We ran r2SCAN meta-GGA on ScIr3B2 (P6/mmm, No. 191) (remark: the magnetic order is undecided) and found that its net moment per formula unit is 0.33 μB.